DFT-PBEsol run on CoLi3C4 in Immm finished: incompressibility = 72 GPa
DFT-r2SCAN run on Ta2SnBa3O9 in P-3m1 finished: 5p orbital population per Ba atom (occupied states) = 5.9, normalized first moment of the occupied Ba 5p projected density of states about the VBM = -13.18 eV, 5s orbital population per Sn atom (occupied states) = 1.7, normalized first moment of the occupied Sn 5s projected density of states about the VBM = -4.45 eV, 5p orbital population per Sn atom (occupied states) = 1.0, normalized first moment of the occupied Sn 5p projected density of states about the VBM = -5.51 eV
DFT-r2SCAN run on Os4Sc11 in Fm-3m (remark: metallic, and in good metals electrons carry most of the heat) finished: bulk modulus divided by modulus of rigidity = 3.48, longitudinal elastic wave velocity (v_l) = 4.59 km/s, transverse elastic wave velocity v_t = 2.09 km/s, average sound velocity = 2.36 km/s, T_Debye = 260 K, κ_min = 0.67 W/(m K)
DFT-r2SCAN run on AlV in Pmma finished: ρλ along the worst axis = 24.1 ×10⁻¹⁶ Ω m²
DFT-r2SCAN run on CuCo2Ge2 in Pmma finished: second-highest principal plasma energy divided by the highest = 0.64, solar absorptance of a flat surface = 47 %, light transmittance τ_v of a layer of thickness 200 nm under daylight illumination = 0.00 %, −ε′/ε″ (555 nm) = 0.00, power reflection coefficient at 555 nm = 42 %, reflectivity difference ΔR between polarisations at λ = 555 nm = 4 points
DFT-r2SCAN run on Pt2Gd in Fd-3m (remark: metallic, and in good metals electrons carry most of the heat) finished: κ_e at 300 K (Wiedemann–Franz, PBEsol) = 19 W/(m K), bulk modulus divided by modulus of rigidity = 2.25, longitudinal elastic wave velocity (v_l) = 4.16 km/s, transverse elastic wave velocity v_t = 2.20 km/s, average sound velocity = 2.46 km/s, T_Debye = 275 K, κ_min = 0.67 W/(m K)
HSE06 with spin–orbit coupling run on GaAgO2 in Pna21, holes (remark: The holes are so heavy that they may hop rather than move in bands, which the calculation assumes) finished: Seebeck coefficient at 300 K and a carrier concentration of 1e+18 cm⁻³ = 778 μV K⁻¹, Seebeck coefficient at 300 K and a carrier concentration of 1e+19 cm⁻³ = 580 μV K⁻¹, Seebeck coefficient at 300 K and a carrier concentration of 1e+20 cm⁻³ = 382 μV K⁻¹, Seebeck coefficient at 300 K and a carrier concentration of 1e+21 cm⁻³ = 188 μV K⁻¹
DFT-r2SCAN run on Sn13O10F6 in C2/c finished: nearest-neighbour Sn–F distance = 2.03 Å, nearest-neighbour Sn–O distance = 2.10 Å
HSE06 with spin–orbit coupling run on Sn2GeF6 in P-1, holes finished: peak relaxation-time-normalized power factor at 300 K = 10 ×10¹⁰ W/(m K² s), peak relaxation-time-normalized power factor at 600 K = 19 ×10¹⁰ W/(m K² s), peak relaxation-time-normalized power factor at 900 K = 25 ×10¹⁰ W/(m K² s)
DFT-r2SCAN run on Ti2VSn, (110) film, about 12 Å thick (on the ordered crystal's own axes), with Si for the outermost Sn (remark: doubtful: the cells may be in different spin or electronic states, so their differences needn't come from the stated change) finished: work function = 4.19 eV
r2SCAN+rVV10 run on Bi2Rb2CsCl9 in P-3m1 finished: cell volume per atom = 32.2 Å3/atom
DFT (LDA) run on IrFe3 in P4/mmm, +3.6% biaxial strain in the (001) plane, other dimensions held finished: density of states within about 0.2 eV of the Fermi energy = 0.808 states/eV per atom, spin polarization ratio near the Fermi energy = -14.25 %, maximum local spin moment = 2.676 Bohr magnetons
DFT-PBEsol run on Ta2AlLaO8 in I-4 finished: m_e* = 1.75 m0
DFT-r2SCAN run on Cu2TiMg in Fm-3m finished: formation energy per atom = -0.08 eV atom⁻¹
perturbation theory (r2SCAN) run on Sn2Ca6NF in Fm-3m, temperature: 600, bands: hse06, carriers: holes, doping: 19 finished: ε_inf specified in the AMSET settings = 14.4
r2SCAN+rVV10 run on Rh2NiBa8 in C2/m finished: energy above the ground-state hull = 78 meV atom⁻¹, atomisation energy per atom = 3.20 eV atom⁻¹, density ρ = 4.55 g/cm³